Computed values

formula  method  remark  κ$_L$(300 K) [W/(m K)]
amorphous Co$_{41}$B$_{24}$Al$_{20}$Fe$_{15}$  DFT-r2SCAN  a learned potential made the glass; this method failed its lab check  0.84
amorphous Mo52Zr36Co12  DFT-r2SCAN  a learned potential made the glass; this method failed its lab check  0.67